Calculated properties

| Compound | Symmetry | Case | Method | Lowest optical phonon at the zone centre (negative if imaginary) [cm⁻¹] |
|---|---|---|---|---|
| hexagonal Ag1 Al1 Ti1 | P6₃/mmc | lattice parameters set to TiPdAl values | MACE-MPA-0 (machine-learned potential) | 66.35 |